DFT results

orthorhombic NiInNbS3 [Cmcm, orthorhombic]; DFT (r2SCAN); cell volume: 447.1 Å³; number of atoms in the cell: 24
simple cubic Sn; DFT (LDA); cell volume: 27.00 Å³; number of atoms in the cell: 1; volume per atom: 27.00 Å³